Calculated properties

orthorhombic PdNiSn₂ (No. 31) | MACE-MPA-0 (machine-learned potential) | unit cell volume: 149.0 Å³ | number of atoms in the cell: 8 | volume per atom: 18.62 Å³
cubic YCuAgAl (No. 216) | r2SCAN | unit cell volume: 290.9 Å³ | number of formula units Z: 4